Calculated properties

| compound | space group | method | remark | result |
|---|---|---|---|---|
| monoclinic Cu2Pd5 | C2/m | MACE-MPA-0 (machine-learned potential) | - | unit cell volume 204.4 Å³; number of atoms in the cell 14 |
| triclinic K10Ge(PO4)4 | P1 | DFT (r2SCAN) | - | conventional cell volume 525.1 Å³; number of formula units Z 1 |
| tetragonal LaAu2Pb2 | I4/mmm | HSEsol | - | unit cell volume 257.0 Å³; number of formula units Z 2 |
| orthorhombic ZrCo2In | Immm | PET-OMat-S (machine-learned potential) | - | cell volume V 124.0 Å³; number of formula units Z 2; volume per atom 15.50 Å³ |
| orthorhombic NbWSSe3 | Pmm2 | r²SCAN+rVV10 | - | unit cell volume 249.6 Å³; number of atoms in the cell 12 |
| trigonal BaIrGeO6 | P312 | HSEsol | not the ground state | cell volume 127.4 Å³; number of atoms in the cell 9 |
| orthorhombic Mn3Zn5 | Cmmm | DFT (r2SCAN) | - | conventional cell volume 225.9 Å³; number of formula units Z 2 |
| monoclinic SrAg2Sn2 | C2/m | DFT (r2SCAN) | - | unit-cell volume (Z = 2) 256.7 Å³ |
| ZnAl2Se4 | I-4 | r²SCANh | - | conventional cell volume 337.7 Å³; number of atoms in the cell 14 |
| rock-salt SrO | Fm-3m | r²SCAN+rVV10 | - | unit cell volume 135.8 Å³; number of atoms in the cell 8; volume per atom 16.98 Å³ |
| triclinic Ge4As3PSe4 | P1 | HSE06+D3(BJ) | - | cell volume 274.1 Å³; number of formula units Z 1 |
| rhombohedral Ca2Cu3Zn | R-3m | DFT (PBEsol) | - | unit-cell volume (hexagonal axes, 18 atoms) 311.9 Å³ |
| tetragonal Zr2MoSi4As2 | I4/mmm | DFT (r2SCAN) | - | volume of the unit cell (Z = 2) 310.5 Å³ |
| tetragonal LiFe2Ir4Ga | I4_1/amd | DFT (r2SCAN) | - | cell volume (32 atoms) 421.1 Å³ |
| monoclinic LaMn3In6 | P2_1/m | DFT (PBE) | - | unit cell volume (20 atoms) 449.6 Å³ |
| InAl4GaAs6 | P3m1 | PET-MAD-S 1.6+D3(BJ) (machine-learned potential) | - | volume of the unit cell 281.3 Å³; number of formula units Z 1; volume per atom 23.44 Å³ |